Calculated properties

r²SCAN+rVV10 predicts that LaPTe (Pnma, No. 62) has an avg. Bader vol. (La) of 22.1 Å^3, an avg. Bader vol. (P) of 24.9 Å^3 and an avg. Bader vol. (Te) of 37.1 Å^3.
r²SCAN+rVV10 predicts that LiBaTe2 (P4/nmm) has an avg. Bader vol. (Li) of 4.0 Å^3, an avg. Bader vol. (Ba) of 28.6 Å^3 and an avg. Bader vol. (Te) of 46.4 Å^3.
r²SCAN+U predicts that CsMn(CO3)2 (P-1, No. 2) has an avg. Bader vol. (Cs) of 36.0 Å^3, an avg. Bader vol. (Mn) of 8.1 Å^3, an avg. Bader vol. (C) of 3.2 Å^3 and an avg. Bader vol. (O) of 14.6 Å^3.
r²SCAN+rVV10 gives CeOBr2 (P63/mmc) an avg. Bader vol. (Ce) of 16.6 Å^3, an avg. Bader vol. (O) of 11.5 Å^3 and an avg. Bader vol. (Br) of 32.9 Å^3.
r²SCAN+U+rVV10 predicts that the silver tungsten chloride Ag3WCl8 (C222, No. 21) has an avg. Bader vol. (Ag) of 20.6 Å^3, an avg. Bader vol. (W) of 11.8 Å^3 and an avg. Bader vol. (Cl) of 28.5 Å^3.
r²SCAN predicts that the calcium palladium germanide Ca3Pd4Ge4 (I-43m, No. 217) has an avg. Bader vol. (Ca) of 15.1 Å^3, an avg. Bader vol. (Pd) of 22.5 Å^3 and an avg. Bader vol. (Ge) of 23.1 Å^3.
r²SCAN gives intermetallic TaCoAu (Cmcm, No. 63) an avg. Bader vol. (Ta) of 13.9 Å^3, an avg. Bader vol. (Co) of 12.6 Å^3 and an avg. Bader vol. (Au) of 19.3 Å^3.
r²SCAN gives Cd4SeF6 (R-3m, No. 166) an avg. Bader vol. (Cd) of 14.7 Å^3, an avg. Bader vol. (Se) of 26.4 Å^3 and an avg. Bader vol. (F) of 13.0 Å^3.
r²SCAN predicts that intermetallic NiPd5Ga2 (Pbam, No. 55) has an avg. Bader vol. (Ni) of 10.9 Å^3, an avg. Bader vol. (Pd) of 15.8 Å^3 and an avg. Bader vol. (Ga) of 11.6 Å^3.
r²SCAN predicts that intermetallic In3Ga3Sn (R-3, No. 148) has an avg. Bader vol. (In) of 25.2 Å^3, an avg. Bader vol. (Ga) of 21.0 Å^3 and an avg. Bader vol. (Sn) of 27.9 Å^3.
r²SCAN predicts that intermetallic Zr4Ga3 (P6/mmm, No. 191) has an avg. Bader vol. (Zr) of 18.4 Å^3 and an avg. Bader vol. (Ga) of 20.2 Å^3.
r²SCAN predicts that Cs2Pt(CN)4Br2 (C2/c, No. 15) has an avg. Bader vol. (Cs) of 40.0 Å^3, an avg. Bader vol. (Pt) of 14.9 Å^3, an avg. Bader vol. (C) of 11.0 Å^3, an avg. Bader vol. (N) of 23.8 Å^3 and an avg. Bader vol. (Br) of 38.9 Å^3.
r²SCAN gives europous sulfate (Pnma, No. 62) an avg. Bader vol. (Eu) of 18.1 Å^3, an avg. Bader vol. (S) of 3.3 Å^3 and an avg. Bader vol. (O) of 13.8 Å^3.
r²SCAN predicts that SrYAg (I4mm) has an avg. Bader vol. (Sr) of 24.5 Å^3, an avg. Bader vol. (Y) of 32.4 Å^3 and an avg. Bader vol. (Ag) of 39.1 Å^3.
r²SCAN predicts that intermetallic Sc5Ni2RhIn2 (P4/mbm, No. 127) has an avg. Bader vol. (Sc) of 11.9 Å^3, an avg. Bader vol. (Ni) of 21.3 Å^3, an avg. Bader vol. (Rh) of 29.3 Å^3 and an avg. Bader vol. (In) of 29.3 Å^3.
r²SCAN+U gives CoCrGeO6 (P4_2nm, No. 102) an avg. Bader vol. (Co) of 6.9 Å^3, an avg. Bader vol. (Cr) of 6.5 Å^3, an avg. Bader vol. (Ge) of 6.0 Å^3 and an avg. Bader vol. (O) of 10.4 Å^3.
r²SCAN gives the zirconium iron aluminum germanide Zr3FeAl3Ge2 (P-62m, No. 189) an avg. Bader vol. (Zr) of 15.3 Å^3, an avg. Bader vol. (Fe) of 24.9 Å^3, an avg. Bader vol. (Al) of 10.0 Å^3 and an avg. Bader vol. (Ge) of 26.2 Å^3.
r²SCAN predicts that Sr2ZnUO6 (P21/c) has an avg. Bader vol. (Sr) of 16.4 Å^3, an avg. Bader vol. (Zn) of 8.9 Å^3, an avg. Bader vol. (U) of 13.8 Å^3 and an avg. Bader vol. (O) of 13.8 Å^3.
r²SCAN gives TiPt4Al3 (Pmma) an avg. Bader vol. (Ti) of 9.0 Å^3, an avg. Bader vol. (Pt) of 22.9 Å^3 and an avg. Bader vol. (Al) of 5.6 Å^3.
r²SCAN gives intermetallic Zr5Ir6Zn (Immm, No. 71) an avg. Bader vol. (Zr) of 12.3 Å^3, an avg. Bader vol. (Ir) of 21.9 Å^3 and an avg. Bader vol. (Zn) of 11.8 Å^3.
r²SCAN predicts that intermetallic SrMg2Cu2Sn2 (R-3m, No. 166) has an avg. Bader vol. (Sr) of 21.1 Å^3, an avg. Bader vol. (Mg) of 6.9 Å^3, an avg. Bader vol. (Cu) of 22.3 Å^3 and an avg. Bader vol. (Sn) of 38.8 Å^3.
r²SCAN predicts that intermetallic Hf2RhIr (Cmcm, No. 63) has an avg. Bader vol. (Hf) of 12.9 Å^3, an avg. Bader vol. (Rh) of 22.4 Å^3 and an avg. Bader vol. (Ir) of 22.4 Å^3.
r²SCAN+U predicts that the barium ytterbium manganese oxide Ba4YbMn3O12 (R-3m, No. 166) has an avg. Bader vol. (Ba) of 22.2 Å^3, an avg. Bader vol. (Yb) of 11.1 Å^3, an avg. Bader vol. (Mn) of 6.5 Å^3 and an avg. Bader vol. (O) of 12.8 Å^3.
r²SCAN+rVV10 predicts that C2H10ClFeN6O3S2 (P-1, No. 2) has an avg. Bader vol. (Cl) of 32.6 Å^3.
r²SCAN+U gives the magnesium vanadium oxide MgV6O15 (Cm, No. 8) an avg. Bader vol. (Mg) of 5.3 Å^3, an avg. Bader vol. (V) of 6.9 Å^3 and an avg. Bader vol. (O) of 14.5 Å^3.
r²SCAN gives the cesium protactinium nitride CsPaN2 (R-3m, No. 166) an avg. Bader vol. (Cs) of 30.4 Å^3, an avg. Bader vol. (Pa) of 17.7 Å^3 and an avg. Bader vol. (N) of 16.2 Å^3.
r²SCAN gives intermetallic Ta2NiPd9 (P4/mmm, No. 123) an avg. Bader vol. (Ta) of 12.8 Å^3, an avg. Bader vol. (Ni) of 12.0 Å^3 and an avg. Bader vol. (Pd) of 15.7 Å^3.
r²SCAN predicts that HfRh4Si2 (Pnma) has an avg. Bader vol. (Hf) of 12.4 Å^3, an avg. Bader vol. (Rh) of 16.7 Å^3 and an avg. Bader vol. (Si) of 9.9 Å^3.
r²SCAN gives CuNiSbS4 (Imma, No. 74) an avg. Bader vol. (Cu) of 14.1 Å^3, an avg. Bader vol. (Ni) of 10.4 Å^3, an avg. Bader vol. (Sb) of 15.4 Å^3 and an avg. Bader vol. (S) of 22.4 Å^3.
r²SCAN predicts that the actinium aluminum nitride Ac2AlN3 (Cmce, No. 64) has an avg. Bader vol. (Al) of 3.8 Å^3, an avg. Bader vol. (Ac) of 22.6 Å^3 and an avg. Bader vol. (N) of 17.6 Å^3.
r²SCAN gives intermetallic Mg3Ru2CuSn3 (P-62m, No. 189) an avg. Bader vol. (Mg) of 5.8 Å^3, an avg. Bader vol. (Ru) of 23.0 Å^3, an avg. Bader vol. (Cu) of 22.9 Å^3 and an avg. Bader vol. (Sn) of 23.5 Å^3.
r²SCAN gives NaTbP4O12 (P2_1/c, No. 14) an avg. Bader vol. (Na) of 8.9 Å^3, an avg. Bader vol. (Tb) of 13.6 Å^3, an avg. Bader vol. (P) of 2.8 Å^3 and an avg. Bader vol. (O) of 15.7 Å^3.